Simulation summary

r2SCAN gives LiFeO6Cl (P312) (remark: another spin order may be lower) a net magnetisation of 2.00 μB per formula unit. r2SCAN gives Ag2BaGe2 (#129) a total magnetic moment of 0.00 μB per formula unit. rev-vdW-DF2 gives SnB2O3F2 (#157) a net magnetic moment of 0.00 μB per formula unit. PBEsol+SOC gives Pt3GdGe (#99) (remark: other calculations of this phase find no net moment) a magnetic moment of 6.97 μB/formula unit. r2SCAN+rVV10 predicts that cesium thallium trichloride (#14) has a magnetic moment of 0.00 μB per formula unit. HSE06+D3 predicts that Cd2GeS4 (I-42m) has a net moment per formula unit of 0.00 μB. r2SCAN predicts that AlGaN2 (#26) has a magnetic moment of 0.00 μB per formula unit. r2SCAN predicts that PdRhSr3 (#14) has a net magnetisation per formula unit of 0.13 Bohr magnetons. r2SCAN predicts that Ga2Ag2TeSe3 (#5) has a net moment per formula unit of 0.00 μB. r2SCAN gives Pu3CrLi4S8 (#166) a net magnetisation per formula unit of 18.00 Bohr magnetons. r2SCAN predicts that Y2In (P63/mmc) has a magnetic moment of 0.00 μB/formula unit. r2SCAN+rVV10 gives SrTl2Sb4Si4O20 (#7) a magnetic moment of 0.00 μB per formula unit. LDA predicts that Mn3Mg3Se4Te2 (#156) (remark: not the ground state) has a net magnetisation per formula unit of 14.74 Bohr magnetons. sX-LDA predicts that Nb2MoIrO8 (Imm2) (remark: another spin order may be lower) has a magnetic moment per formula unit of 1.00 μB. PBEsol predicts that Co3CuO (Pm-3m) (remark: another spin order may be lower) has a net magnetic moment of 3.85 μB/formula unit. r2SCAN predicts that TlI (I4/m) has a total spin moment per formula unit of 0.00 μB.